Computed values

formula & space group & theory & d_avg (Sb site to first-shell neighbours) [angstrom] \\
\hline
Ga₃SbN₂As₂ & Pm, #6 & r²SCAN & 2.200 \\